Computed values

We ran PBE0 on Hf1 Re2 S3 Se2 Te1 (Cm, no. 8) ((001) plane strained biaxially by -1.6%) (remark: doubtful: the step to a band edge, which was taken from another method's bands, may not hold here) and found that its calculated bandgap energy is 1.64 eV.